## In<sub>4</sub>GaP<sub>2</sub>Sb<sub>3</sub> (space group R3m), +2.4% biaxial strain parallel to (0001)
PET-OMat-S (machine-learned potential) results
remark: without LO-TO splitting
maximum zone-center phonon frequency (no LO-TO splitting): 287 cm^-1

## Zr<sub>6</sub>Cr<sub>3</sub>Ir<sub>2</sub>Pd (space group Cmmm)
DFT-PBEsol results
remark: without LO-TO splitting
maximum zone-center phonon frequency (no LO-TO splitting): 243 cm^-1

## In5As4Sb (space group Imm2)
PET-OMAD-S (machine-learned potential) results
remark: without LO-TO splitting
maximum zone-center phonon frequency (no LO-TO splitting): 217 cm^-1

## TlTeH (space group P-1), -0.8% biaxial strain parallel to (100)
r²SCAN+rVV10 results
remark: without LO-TO splitting
maximum zone-center phonon frequency (no LO-TO splitting): 4335 cm^-1

## BeCu<sub>2</sub>SiS<sub>4</sub> (space group I-42m), +1% biaxial strain parallel to (100)
r²SCAN+D4 results
remark: without LO-TO splitting
maximum zone-center phonon frequency (no LO-TO splitting): 575 cm^-1

## Ca<sub>2</sub>V<sub>2</sub>O<sub>7</sub> (calcium pyrovanadate) (space group P-1), +2% biaxial (001) strain at constant perpendicular cell length
DFT (r2SCAN) results
remark: without LO-TO splitting
maximum zone-center phonon frequency (no LO-TO splitting): 927 cm^-1

## Sn<sub>5</sub>Si<sub>7</sub> (space group P3m1)
DFT (r2SCAN) results
remark: without LO-TO splitting
maximum zone-center phonon frequency (no LO-TO splitting): 456 cm^-1

## Pb<sub>4</sub>(CO<sub>3</sub>)Cl<sub>6</sub>·H<sub>2</sub>O (space group P2<sub>1</sub>/m)
r²SCAN+rVV10 results
remark: without LO-TO splitting
maximum zone-center phonon frequency (no LO-TO splitting): 3586 cm^-1

## Tb<sub>3</sub>ReO<sub>7</sub> (space group Amm2)
DFT (r2SCAN) results
remark: without LO-TO splitting
maximum zone-center phonon frequency (no LO-TO splitting): 812 cm^-1

## SrBi<sub>2</sub>ZrO<sub>6</sub> (space group R3), pressure: 4 GPa
DFT-PBEsol results
remark: without LO-TO splitting
maximum zone-center phonon frequency (no LO-TO splitting): 623 cm^-1

## MgNiC<sub>2</sub> (space group P4/nmm)
hybrid DFT (HSE06) results
remark: without LO-TO splitting
maximum zone-center phonon frequency (no LO-TO splitting): 1635 cm^-1

## K<sub>3</sub>NaN<sub>4</sub>Cl<sub>2</sub> (space group Cm)
PET-MAD-S 1.6 (machine-learned potential) results
remark: without LO-TO splitting
maximum zone-center phonon frequency (no LO-TO splitting): 1946 cm^-1